Simulation summary

According to HSE, Zn3Ti2O7 (Cmc21, no. 36) has an ε_inf of 5.10, a refraction index of 2.26, a linear birefringence of 0.035, a sub-bandgap reflectance of 0.149 and an electronic polarizability of 16.8 Å³ per formula unit.